Calculated properties

[r2SCAN] La2Pd2SiAs (P-6m2): volume of the conventional unit cell (6 atoms) = 135.4 Å³, volume per atom = 22.56 Å³
[PET-MAD-S 1.6 (machine-learned potential)] Sr2Au2Sn (#12): volume of the conventional unit cell (Z = 2) = 274.2 Å³, volume per atom = 27.42 Å³
[r2SCAN] K3AuTe (#63): volume of the conventional unit cell = 797.8 Å³, number of formula units Z = 4, volume per atom = 39.89 Å³
[LDA] Ti2MoB6 (#191): volume of the conventional unit cell (9 atoms) = 74.35 Å³
[PBE] Zr2TiIn (#123): volume of the conventional unit cell (Z = 1) = 84.00 Å³
[HSE06] AgHg2GaTe4 (#121): volume of the conventional unit cell = 529.2 Å³, number of atoms in the cell = 16
[PBEsol] WNiSi (#38): volume of the conventional unit cell = 292.4 Å³, number of formula units Z = 8
[AM05] hexagonal CdS: volume of the conventional unit cell = 100.2 Å³, number of formula units Z = 2
[MACE-MPA-0 (machine-learned potential)] GeMg4O5 (I4/mmm): volume of the conventional unit cell = 215.2 Å³, number of formula units Z = 2
[PBEsol] rutile MoO2 (#136): volume of the conventional unit cell = 67.31 Å³, number of formula units Z = 2, volume per atom = 11.22 Å³
[optPBE-vdW] Mo3WIr2Ni2 (#42): volume of the conventional unit cell = 459.5 Å³, number of formula units Z = 4, volume per atom = 14.36 Å³
[PBEsol] TlAgPb2F6 (#156): volume of the conventional unit cell (20 atoms) = 348.4 Å³
[MACE-MPA-0 (machine-learned potential)] Si6SnC2Ge3 (#42): volume of the conventional unit cell = 887.2 Å³, number of atoms in the cell = 48
[PBE+D3(BJ)] rock salt CsF (#225): volume of the conventional unit cell (Z = 4) = 220.7 Å³, volume per atom = 27.59 Å³
[r2SCAN] antifluorite K2O (Fm-3m): volume of the conventional unit cell = 258.7 Å³, number of formula units Z = 4
[r2SCAN] Mg3InO (#221): volume of the conventional unit cell (Z = 1) = 81.98 Å³